Computed values

Ti4AlC2Sn [P-6m2] by PET-MAD-S 1.6 (machine-learned potential) → volume of the unit cell (8 atoms) 115.3 Å³, volume per atom 14.41 Å³
Pb2STe [R3m] by DFT (PBEsol) → volume of the unit cell (hexagonal axes) 454.0 Å³, number of formula units Z 3
tetragonal Ru2Al2Ni [P4/m, No. 83] by r2SCAN meta-GGA → volume of the unit cell (10 atoms) 127.7 Å³
CaF2-type Al2Pt by PET-OMAD-S (machine-learned potential) → volume of the unit cell 204.9 Å³, number of atoms in the cell 12
Cs4Au2Cu2TeSe2S [P1] by r2SCAN meta-GGA → volume of the unit cell 469.2 Å³, number of atoms in the cell 12
trigonal YbCl2 [P-3m1, No. 164] by HSE06+D3 → volume of the unit cell (3 atoms) 82.27 Å³
cubic AgSbO3 [Fd-3m, No. 227] by r2SCAN meta-GGA → volume of the unit cell (80 atoms) 1088 Å³
hexagonal AlAuV4C2 [P-6m2, No. 187] by HSE06 hybrid DFT → volume of the unit cell 95.27 Å³, number of formula units Z 1